Calculated properties

Calculations on BiCd₂₄Be₇Se₃₂ [No. 215] with GGA-PBEsol yield a total spin moment per formula unit of 0.00 μB.